{"formula": "praseodymium orthotantalate", "sg": "#14", "xc": "HSE06", "remark": "4f levels left out", "computed min. direct gap [eV]": 5.29}
{"formula": "VSrNaO₄", "sg": "#63", "xc": "HSE06", "computed min. direct gap [eV]": 5.29}
{"formula": "ScTaCo2Bi2", "sg": "Pmn21", "xc": "HSE06", "computed min. direct gap [eV]": 1.08, "computed energy gap including spin-orbit interaction [eV]": 1.01, "computed minimum direct band gap with spin-orbit coupling [eV]": 1.06}
{"formula": "Ca2NpO4", "sg": "Pbam", "xc": "HSE06", "computed min. direct gap [eV]": 3.62}
{"formula": "SrCuScSe3", "sg": "P21/m", "xc": "HSE06", "computed min. direct gap [eV]": 1.30, "computed energy gap including spin-orbit interaction [eV]": 1.29}
{"formula": "In₂BaSe₂S₂", "sg": "#66", "xc": "HSE06", "computed min. direct gap [eV]": 3.02, "computed energy gap including spin-orbit interaction [eV]": 2.96}
{"formula": "ZrCaRbF₇", "sg": "#63", "xc": "HSE06", "computed min. direct gap [eV]": 8.45, "computed energy gap including spin-orbit interaction [eV]": 8.44}
{"formula": "UEr₃Cs₃S₈", "sg": "#166", "xc": "HSE06", "remark": "4f levels left out", "computed min. direct gap [eV]": 2.63}